Computed values

formula & space group & functional & remark & result \\
\hline
La4IrAu2 & C2/m & DFT (r2SCAN) & - & total spin moment 0.79 μB per formula unit \\
Fe(SO4)2 & C2/m & r²SCAN+U+rVV10 & - & total magnetic moment 6.00 μB/formula unit \\
theophrastite (H2NiO2) & - & HSE03 & other calculations of this phase find no net moment & magnetic moment per formula unit 2.0 μB \\
Sr3NbRu2O9 & Cmmm & DFT-PBE & another spin order may be lower & magnetic moment 2.91 μB per formula unit \\
CaAuBi & P63mc & r²SCAN+rVV10 & - & magnetic moment 0.00 μB/formula unit \\
WAl4 & Cm & SCAN & - & total spin moment 0.13 μB/formula unit \\
Li2TlReBr8 & P-1 & r²SCAN+rVV10 & - & net magnetic moment 0.00 μB/formula unit \\
Mo5Ge3 & I4/mcm & DFT (r2SCAN) & - & net moment per formula unit 0.00 μB \\
MnFe4Pd5 & P2/m & r²SCAN+rVV10 & another spin order may be lower & total spin moment 18.13 μB per formula unit \\
Cu2InCoSe4 & I-42m & DFT-PBEsol & another spin order may be lower & total magnetic moment per formula unit 2.32 Bohr magnetons \\
Mg5SiP2 & Cc & r²SCAN+rVV10 & - & magnetic moment 0.00 μB/formula unit \\
Ni2Sb2Te5 & P1 & r²SCAN+rVV10 & - & net magnetic moment 0.00 μB/formula unit \\
Tb2MgS4 & Fd-3m & DFT (r2SCAN) & 4f moments left out & net magnetic moment 0.00 μB per formula unit \\
HfCr4In3 & P4/mmm & DFT (LDA) & another spin order may be lower & net moment per formula unit 10.08 μB \\
HfRhBi & Pnma & r²SCAN+rVV10 & - & total magnetic moment 0.00 μB/formula unit \\
Ca2Cu2Te3 & R-3m & DFT (r2SCAN) & - & total magnetic moment 0.00 μB/formula unit \\